## ZnIn2SnAs4 (I-42m)
r2SCAN+SOC results
remark: The undoped crystal's own electrons and holes change the coefficient by 10 μV/K or more up to 10¹⁸ per cm³ at 300 K, up to 10¹⁹ at 600 K and up to 10¹⁹ at 900 K, and the second set's often at heavier doping and lower temperature too. Those values, of which some even have their sign reversed, hang on the gap, and on giving electrons and holes the same relaxation time. r2SCAN usually makes a gap too narrow. HSE06 gives these bands a gap of 0.49 eV
undoped conductivity over relaxation time (300 K): 0.063 ×10¹⁸ per Ω m s
undoped conductivity over relaxation time (600 K): 0.48 ×10¹⁸ per Ω m s
undoped conductivity over relaxation time (900 K): 1.2 ×10¹⁸ per Ω m s

## TaVO5 (P4/n)
r2SCAN+rVV10 results
energy of formation: -2.83 eV/atom